crystal	space group	functional	result	measured
MgCe3K3Se8	R-3m, #166	r2SCAN+rVV10	magnetic polarization J 0.025 T; P(EF) 100 %	-
garnet-type Cr2Li3Na3F12	-	r2SCAN+U	magnetic polarization J 0.30 T	-
PuNaO3	Pnma, #62	r²SCAN	magnetic polarization J 0.51 T	-
Mn5V4Ti	P4/mmm, #123	r²SCAN	magnetic polarization J 0.13 T; P(EF) -14 %	-
Pu3PaLi3S8	R-3m, #166	r²SCAN	magnetic polarization J 0.54 T	-
U2YRb3S6	C2/m, #12	r2SCAN+rVV10	magnetic polarization J 0.21 T; P(EF) 100 %	-
CuSr2BaF8	P-1, #2	r2SCAN+U	magnetic polarization J 0.060 T	-
CrAg2Rb3Cl9	P-3m1, #164	r2SCAN+U+rVV10	magnetic polarization J 0.12 T; P(EF) -94 %	-
SrMnNiGe2	I-4m2	r²SCAN	magnetic polarization J 0.42 T; P(EF) 31 %	-
Ni3Cu3S8	R-3m, #166	r²SCAN	magnetic polarization J 0.083 T; P(EF) 46 %	-
Co2Ni	Immm	r²SCAN	magnetic polarization J 1.59 T; P(EF) -75 %	-
CoZnRbCs5O5	Cm, #8	r2SCAN+U+rVV10	magnetic polarization J 0.11 T	-
EuSr3N2Cl2	Cm, #8	r²SCAN	magnetic polarization J 0.45 T	-
ScCa3Te4	Cmmm, #65	r2SCAN+rVV10	magnetic polarization J 0.011 T; P(EF) 14 %	-
CsNpO5C	P6_3/mmc, #194	r2SCAN+U	magnetic polarization J 0.17 T	-
CrGaTe3	Pnma, #62	r2SCAN+rVV10	magnetic polarization J 0.24 T	-
EuInF6	Fm-3m	r²SCAN	magnetic polarization J 0.44 T	-
MnNi6Ge	P4/mmm	r²SCAN	magnetic polarization J 0.85 T; P(EF) -32 %	-
Cu2Ni3Co	P-3m1, #164	r²SCAN	magnetic polarization J 0.68 T; P(EF) -68 %	-
Pu3CrK2O12	C2/m, #12	r²SCAN	magnetic polarization J 0.31 T	-
PbLi2KF8	P-1, #2	r²SCAN	magnetic polarization J 0.068 T	-
PdNiF6	R-3, #148	r2SCAN+U	magnetic polarization J 0.25 T	saturation moment per atom = 0.177 μB (LiSbF6 type, 4.2 K, magnetization vs 1/H)
Pu3PdRb2O12	C2/m, #12	r²SCAN	magnetic polarization J 0.15 T; P(EF) 93 %	-
Pd2Rh	Immm, #71	r²SCAN	magnetic polarization J 0.62 T; P(EF) -59 %	-